Computed values

r2SCAN run on NaPtAgGe2 (I-4m2) finished: E_form = -0.2 eV per atom
r2SCAN+rVV10 run on ScRu2Sb2 (No. 139) (remark: doubtful: it includes the strain energy of another functional's geometry) finished: E_form = -0.2 eV per atom
r2SCAN run on ZnGeN2 (No. 189) finished: E_form = -0.2 eV per atom
PET-MAD (a learned potential that was trained on r2SCAN), at its own relaxed structure and not DFT's run on farringtonite Mg3(PO4)2 finished: E_form = -2.9 eV per atom [experimental value: formation enthalpy = -3780.7 kJ/mol, or -3.0142 eV/atom (298 K)]
r2SCAN+rVV10 run on AmSe2Br2 (No. 12) finished: E_form = -1.3 eV per atom
r2SCAN run on BaCu2S2 (No. 141) finished: E_form = -1.1 eV per atom
r2SCAN run on HfTa2Cr8Al (No. 156) finished: E_form = 0.1 eV per atom
r2SCAN run on MnFe14Ir (No. 65) finished: E_form = 0.0 eV per atom